Calculations on ordered Al0.5In0.5Se in #140 with PET-OMAD-S (machine-learned potential) yield a lowest zone-centre optic mode frequency (negative when imaginary) of -109.4 cm-1.